r²SCAN gives Tb$_3$Pt$_4$Ga$_7$ in #12 (remark: 4f moments left out) a net magnetic moment μ of 0.00 μB/atom.
r²SCAN gives Cu$_2$ZnIn$_2$S$_5$ in #8 a peak electromechanical coupling k² of the shear thickness mode of 1.9 %, a highest transverse thin-film piezoelectric coefficient e$_{31}$,f of 0.28 C/m² and a maximum energy harvesting figure of merit of 0.76 GPa.
a fit to the RPA's screening (on r²SCAN's bands) gives Sr$_2$CaBN$_3$ in #123 a range-separation parameter μ of 1.31 Å⁻¹.
HSE gives a magnesium–magnesium defect pair (Mg$_\text{Ti}$–Mg$_\text{Ti}$) in rutile TiO$_2$ (remark: sensitive to the host's soft mode; the host may rearrange around Mg_Ti–Mg_Ti(0)) a pairing energy (Mg$_\text{Ti}^{0}$ + Mg$_\text{Ti}^{0}$ -> (Mg$_\text{Ti}$–Mg$_\text{Ti}$)$^{0}$, positive if bound) of 0.93 eV.
r²SCAN predicts that La$_8$FeGa$_2$ in #12 has a V$_{zz}$ at the Fe nucleus of 2.54 ×10²¹ V/m², a η$_Q$(Fe) of 0.88, a V$_{zz}$ at the Ga nucleus of -3.15 ×10²¹ V/m², a η$_Q$(Ga) of 0.54, an absolute value of eQV_zz/h at the gallium nucleus of 13.0 MHz and a Ga NQR frequency ν$_{NQR}$ (highest line) of 6.82 MHz.
r²SCAN predicts that LaZn$_7$Al$_5$ in #44 has a plasma frequency ω$_p$ of 5.56 eV, an RMS Fermi velocity of 7.67 ×10⁵ m/s, a ρ·λ of 13.1 ×10⁻¹⁶ Ω m², a min. plasma freq. of 4.94 eV, a ħω_p (max) of 6.20 eV and a resistivity × MFP along the best axis of 11.2 ×10⁻¹⁶ Ω m².
r²SCAN+rVV10 shifted to the HSE06 gap gives CsCuZnS$_2$ in #67 a static index of refraction (electronic only) of 2.17, an ε$_∞$ of 4.69, a n(589 nm) of 2.25, a long-wavelength refractive-index anisotropy of 0.102, a birefringence at a wavelength of 589 nm of 0.139 and a ν$_d$ of 18.
r²SCAN gives KCa$_2$ReN$_4$ in #31 an energy above the convex hull of 0.0 meV per atom, an atomisation energy per atom of 4.88 eV atom⁻¹, a ρ of 4.28 g/cm³ and a spin-orbit-corrected formation energy per atom of -0.910 eV atom⁻¹.
SevenNet-l3i5 (machine-learned potential) predicts that CaIrRhO$_6$ in #162 (remark: without LO-TO splitting) has a maximum zone-center phonon frequency (no LO-TO splitting) of 574 cm⁻¹.
r²SCAN+rVV10 gives glassy germanium-tellurium-selenium (23 at.% Ge, 66 at.% Te and 11 at.% Se) (remark: a learned potential made the glass; its conductivities tend to be high) a minimum thermal conductivity at 300 K (Cahill-Pohl model) of 0.24 W m-1 K-1, a high-temperature minimum thermal conductivity (Cahill model) of 0.24 W m-1 K-1, a speed of sound (longitudinal) of 2.18 km/s and a shear sound velocity of 1.19 km/s.
r²SCAN predicts that YCo$_2$GeSi in #107 has a spectral position of the reflectivity minimum of 550 nm and a reflectance at the dip of 38 %.
r²SCAN predicts that OsGe in P213 has a modulus of rigidity (G) of 72.5 GPa and an elastic modulus of 194 GPa.
GGA-PBEsol gives NbZr$_2$ in #191 a lowest zone-centre optic mode frequency (negative when imaginary) of -32.78 cm⁻¹.
r²SCAN predicts that YAgIn in #187 has a stiffness coefficient c$_{11}$ of 144 GPa, a stiffness coefficient c$_{12}$ of 58.5 GPa, a stiffness coefficient c$_{13}$ of 46.2 GPa, a stiffness coefficient c$_{33}$ of 84.5 GPa and a stiffness coefficient c$_{44}$ of 36.0 GPa.
HISS gives MgNi$_2$Al in #123 a C$_{13}$ of 107.8 GPa, a C$_{33}$ of 143.4 GPa, a C$_{44}$ of 93.63 GPa, a ν$_{VRH}$ of 0.302, a polycrystalline longitudinal sound velocity of 5.996 km/s and an aggregate shear-wave velocity V$_S$ of 3.192 km/s.
r²SCAN+rVV10 gives La$_3$ZnO in #74 a V$_{zz}$ at the Zn nucleus of 1.22 ×10²¹ V/m², a η$_Q$(Zn) of 0.56, an absolute value of eQV_zz/h at the zinc nucleus of 3.59 MHz, a Zn NQR frequency ν$_{NQR}$ (highest line) of 1.02 MHz, a V$_{zz}$ at the O nucleus of 0.54 ×10²¹ V/m² and a η$_Q$(O) of 0.48.